{"compound": "Sc2PTe2", "space_group": "R-3m", "method": "r²SCAN+rVV10", "Sc 3d electron count per atom (filled states)": 1.8, "P 3p electron count per atom (filled states)": 4.1, "mean energy of the filled phosphorus 3p states measured from the Fermi level [eV]": -2.59, "Te 5s electron count per atom (filled states)": 1.8, "mean energy of the filled tellurium 5s states measured from the Fermi level [eV]": -10.34, "Te 5p electron count per atom (filled states)": 4.4}
{"compound": "BaAgTaSe4", "space_group": "P21/m, no. 11", "method": "r²SCAN+rVV10", "Ag 4d electron count per atom (filled states)": 9.8, "occupied Ag 4d band centre relative to the VBM [eV]": -3.41, "Ba 5p electron count per atom (filled states)": 6.0, "occupied Ba 5p band centre relative to the VBM [eV]": -13.09, "Ta 5d electron count per atom (filled states)": 3.8, "Se 4p electron count per atom (filled states)": 4.7}
{"compound": "La8Nb7O22", "space_group": "Ccc2", "method": "r2SCAN meta-GGA", "La 5d electron count per atom (filled states)": 1.2, "mean energy of the filled lanthanum 5d states measured from the Fermi level [eV]": -5.47, "La 4f electron count per atom (filled states)": 0.2, "mean energy of the filled lanthanum 4f states measured from the Fermi level [eV]": -4.64, "Nb 4d electron count per atom (filled states)": 3.3, "mean energy of the filled niobium 4d states measured from the Fermi level [eV]": -4.53}
{"compound": "La5B2O2N4", "space_group": "C2/m, no. 12", "method": "r2SCAN meta-GGA", "O 2p electron count per atom (filled states)": 4.8, "mean energy of the filled oxygen 2p states measured from the Fermi level [eV]": -4.93, "N 2p electron count per atom (filled states)": 3.9, "mean energy of the filled nitrogen 2p states measured from the Fermi level [eV]": -4.27}
{"compound": "Ag2FeGeSe4", "space_group": "Pmn21, no. 31", "method": "r2SCAN meta-GGA", "Ge 4p electron count per atom (filled states)": 2.2, "Se 4p electron count per atom (filled states)": 4.7, "occupied Se 4p band centre relative to the VBM [eV]": -3.27}
{"compound": "Ti6CP2", "space_group": "P-62m, no. 189", "method": "r2SCAN meta-GGA", "Ti 3d electron count per atom (filled states)": 3.0, "mean energy of the filled titanium 3d states measured from the Fermi level [eV]": -2.11, "C 2p electron count per atom (filled states)": 3.4, "mean energy of the filled carbon 2p states measured from the Fermi level [eV]": -3.91, "P 3p electron count per atom (filled states)": 3.9, "mean energy of the filled phosphorus 3p states measured from the Fermi level [eV]": -4.62}
{"compound": "Sc4NiAg3", "space_group": "P4/mmm", "method": "r2SCAN meta-GGA", "Sc 3d electron count per atom (filled states)": 1.9, "mean energy of the filled scandium 3d states measured from the Fermi level [eV]": -1.82, "Ni 3d electron count per atom (filled states)": 8.9, "mean energy of the filled nickel 3d states measured from the Fermi level [eV]": -2.02, "Ag 4d electron count per atom (filled states)": 9.7, "mean energy of the filled silver 4d states measured from the Fermi level [eV]": -5.40}
{"compound": "CaLa8S12", "space_group": "Cc", "method": "r2SCAN meta-GGA", "La 5d electron count per atom (filled states)": 1.8, "La 4f electron count per atom (filled states)": 0.2, "mean energy of the filled lanthanum 4f states measured from the Fermi level [eV]": -3.33, "S 3p electron count per atom (filled states)": 4.7, "mean energy of the filled sulfur 3p states measured from the Fermi level [eV]": -4.48}
{"compound": "YRh2Ir3", "space_group": "P6/mmm", "method": "r2SCAN meta-GGA", "Y 4d electron count per atom (filled states)": 1.9, "mean energy of the filled yttrium 4d states measured from the Fermi level [eV]": -2.66, "Rh 4d electron count per atom (filled states)": 8.3, "mean energy of the filled rhodium 4d states measured from the Fermi level [eV]": -2.60, "Ir 5d electron count per atom (filled states)": 7.9, "mean energy of the filled iridium 5d states measured from the Fermi level [eV]": -3.16}
{"compound": "Ba2RhPd3Ge4", "space_group": "P-4m2", "method": "r2SCAN meta-GGA", "Ge 4s electron count per atom (filled states)": 1.6, "mean energy of the filled germanium 4s states measured from the Fermi level [eV]": -8.51, "Ge 4p electron count per atom (filled states)": 2.9, "mean energy of the filled germanium 4p states measured from the Fermi level [eV]": -2.92}
{"compound": "Li4ScUO6", "space_group": "C2", "method": "r²SCAN+U", "Sc 3d electron count per atom (filled states)": 1.2, "occupied Sc 3d band centre relative to the VBM [eV]": -3.63, "U 6d electron count per atom (filled states)": 1.7, "occupied U 6d band centre relative to the VBM [eV]": -4.36, "U 5f electron count per atom (filled states)": 2.6, "occupied U 5f band centre relative to the VBM [eV]": -1.73}
{"compound": "Tl3Ce3FeSe8", "space_group": "R-3m, no. 166", "method": "r²SCAN+rVV10", "Tl 6s electron count per atom (filled states)": 1.9, "mean energy of the filled thallium 6s states measured from the Fermi level [eV]": -4.71, "Tl 6p electron count per atom (filled states)": 0.9, "Ce 5d electron count per atom (filled states)": 1.9}
{"compound": "Li4Cr2Sn3V3O16", "space_group": "P1, no. 1", "method": "r²SCAN+U", "V 3d electron count per atom (filled states)": 3.1, "occupied V 3d band centre relative to the VBM [eV]": -2.64, "O 2p electron count per atom (filled states)": 5.0, "occupied O 2p band centre relative to the VBM [eV]": -3.94}
{"compound": "Rb4RhSbBr12", "space_group": "P4/mmm, no. 123", "method": "r²SCAN+rVV10", "Sb 5p electron count per atom (filled states)": 2.4, "Br 4p electron count per atom (filled states)": 5.4, "mean energy of the filled bromine 4p states measured from the Fermi level [eV]": -2.28}
{"compound": "InHfSe2", "space_group": "R3m", "method": "r²SCAN+rVV10", "In 5s electron count per atom (filled states)": 1.7, "mean energy of the filled indium 5s states measured from the Fermi level [eV]": -4.30, "In 5p electron count per atom (filled states)": 1.3, "Hf 5d electron count per atom (filled states)": 2.8, "Se 4p electron count per atom (filled states)": 4.5, "mean energy of the filled selenium 4p states measured from the Fermi level [eV]": -4.01}
{"compound": "CaIn2Ga", "space_group": "I4/mmm", "method": "r2SCAN meta-GGA", "In 5s electron count per atom (filled states)": 1.3, "mean energy of the filled indium 5s states measured from the Fermi level [eV]": -5.09, "In 5p electron count per atom (filled states)": 2.1, "mean energy of the filled indium 5p states measured from the Fermi level [eV]": -2.92, "Ga 4s electron count per atom (filled states)": 1.4, "mean energy of the filled gallium 4s states measured from the Fermi level [eV]": -5.84}
{"compound": "AuRhTeO6", "space_group": "P-31c, no. 163", "method": "r2SCAN meta-GGA", "Au 5d electron count per atom (filled states)": 9.0, "occupied Au 5d band centre relative to the VBM [eV]": -3.62, "Rh 4d electron count per atom (filled states)": 7.1, "occupied Rh 4d band centre relative to the VBM [eV]": -2.85, "Te 5s electron count per atom (filled states)": 0.8, "occupied Te 5s band centre relative to the VBM [eV]": -10.45}
{"compound": "Li2AgRuF8", "space_group": "Cmmm, no. 65", "method": "r2SCAN meta-GGA", "Ag 4d electron count per atom (filled states)": 9.4, "occupied Ag 4d band centre relative to the VBM [eV]": -2.48, "Ru 4d electron count per atom (filled states)": 5.5, "occupied Ru 4d band centre relative to the VBM [eV]": -4.38, "F 2p electron count per atom (filled states)": 5.6, "occupied F 2p band centre relative to the VBM [eV]": -4.43}
{"compound": "Cs2PtCl3F", "space_group": "Amm2, no. 38", "method": "r²SCAN+rVV10", "F 2p electron count per atom (filled states)": 5.7, "occupied F 2p band centre relative to the VBM [eV]": -3.89}
{"compound": "CsYbCoS3", "space_group": "Cmcm, no. 63", "method": "r²SCAN+rVV10", "Cs 5p electron count per atom (filled states)": 6.0, "mean energy of the filled cesium 5p states measured from the Fermi level [eV]": -8.17, "Yb 5d electron count per atom (filled states)": 2.1, "Yb 4f electron count per atom (filled states)": 13.3, "mean energy of the filled ytterbium 4f states measured from the Fermi level [eV]": -1.53, "Co 3d electron count per atom (filled states)": 7.4}
{"compound": "PdPtGe4", "space_group": "Pnc2, no. 30", "method": "r2SCAN meta-GGA", "Ge 4p electron count per atom (filled states)": 2.5, "mean energy of the filled germanium 4p states measured from the Fermi level [eV]": -3.68}
{"compound": "Sn2PSe", "space_group": "R-3m, no. 166", "method": "r2SCAN meta-GGA", "Sn 5s electron count per atom (filled states)": 1.7, "mean energy of the filled tin 5s states measured from the Fermi level [eV]": -6.30, "Sn 5p electron count per atom (filled states)": 1.9, "P 3p electron count per atom (filled states)": 3.7, "mean energy of the filled phosphorus 3p states measured from the Fermi level [eV]": -3.41, "Se 4p electron count per atom (filled states)": 4.4}
{"compound": "PbHg2O2(SO4)", "space_group": "P-1, no. 2", "method": "r2SCAN meta-GGA", "S 3p electron count per atom (filled states)": 1.2, "occupied S 3p band centre relative to the VBM [eV]": -6.33, "O 2p electron count per atom (filled states)": 4.9, "occupied O 2p band centre relative to the VBM [eV]": -2.91}
{"compound": "TaPdCu", "space_group": "P-6m2", "method": "r2SCAN meta-GGA", "Ta 5d electron count per atom (filled states)": 4.1, "mean energy of the filled tantalum 5d states measured from the Fermi level [eV]": -2.36, "Pd 4d electron count per atom (filled states)": 9.2, "mean energy of the filled palladium 4d states measured from the Fermi level [eV]": -3.65, "Cu 3d electron count per atom (filled states)": 9.7, "mean energy of the filled copper 3d states measured from the Fermi level [eV]": -3.01}